DFT results

r2SCAN predicts that Zr₂CoRh (#11) has an energy above hull of 69 meV/atom, a cohesive energy of 5.91 eV/atom, a states at Fermi level of 0.50 per eV per atom, an unenhanced Sommerfeld coefficient of 4.76 mJ/(mol K²) and a density of 8.32 g/cm³.
r2SCAN predicts that Ba₂Pd₂In (#15) has an energy above hull of 0.0 meV/atom, a cohesive energy of 3.59 eV/atom, a states at Fermi level of 0.31 per eV per atom, an unenhanced Sommerfeld coefficient of 3.70 mJ/(mol K²) and a density of 7.07 g/cm³.